crystal & space group & method & conventional cell volume (12 atoms) [Å³] & volume per atom [Å³] \\
\hline
ordered Ta$_{0.5}$Nb$_{0.5}$N & P$\bar{6}$, no. 174 & GGA-PBE & 138.2 & 11.52 \\